{"compound": "Mg2Pb4Se4TeS", "space_group": "Amm2", "method": "MACE-MPA-0 (machine-learned potential)", "unit cell volume [Å³]": 677.8, "number of formula units Z": 2}
{"compound": "AgKCs2O2", "space_group": "Pnnm", "method": "r²SCAN+rVV10", "cell volume V (12 atoms) [Å³]": 302.0}
{"compound": "CaCdGa3", "space_group": "I-4m2", "method": "r2SCAN", "cell volume (Z = 2) [Å³]": 209.0}
{"compound": "MoRu2Si", "space_group": "P4/mmm", "method": "LDA", "unit-cell volume (Z = 1) [Å³]": 52.45}
{"compound": "C38-type AlMnGe", "method": "SevenNet-l3i5 (machine-learned potential)", "volume of the unit cell (Z = 2) [Å³]": 89.63, "volume per atom [Å³]": 14.94}
{"compound": "Ni2Mo", "space_group": "Cmcm", "method": "r2SCAN", "volume of the conventional unit cell [Å³]": 144.2, "number of atoms in the cell": 12}
{"compound": "InGaAl2Sb4", "space_group": "Cm", "method": "r2SCAN", "unit cell volume [Å³]": 490.9, "number of formula units Z": 2, "volume per atom [Å³]": 30.68}
{"compound": "LuI2", "space_group": "P-3m1", "method": "r²SCAN+D4", "unit cell volume [Å³]": 103.8, "number of formula units Z": 1}
{"compound": "Al2Zn3La3", "space_group": "Cmcm", "method": "r2SCAN", "unit cell volume (Z = 4) [Å³]": 771.5, "volume per atom [Å³]": 24.11}
{"compound": "GeO2", "space_group": "Cc", "method": "r2SCAN", "cell volume (Z = 8) [Å³]": 387.6, "volume per atom [Å³]": 16.15}
{"compound": "NbZrCSi", "space_group": "P-3m1", "method": "HSE06", "unit-cell volume (Z = 2) [Å³]": 118.4, "volume per atom [Å³]": 14.80}
{"compound": "La2WO6", "space_group": "Pmn21", "method": "r2SCAN", "cell volume V [Å³]": 814.9, "number of atoms in the cell": 54}
{"compound": "NbGaO4", "space_group": "C2/m", "method": "r2SCAN", "cell volume (Z = 4) [Å³]": 299.8, "volume per atom [Å³]": 12.49}
{"compound": "Al3InPAs3", "space_group": "Pm", "method": "PBEsol", "conventional cell volume [Å³]": 187.4, "number of atoms in the cell": 8}
{"compound": "rocksalt KF", "method": "PBEsol", "unit cell volume [Å³]": 149.4, "number of formula units Z": 4}
{"compound": "PbLi2Cl6", "space_group": "C2/m", "method": "r²SCAN+rVV10", "unit-cell volume (18 atoms) [Å³]": 413.1}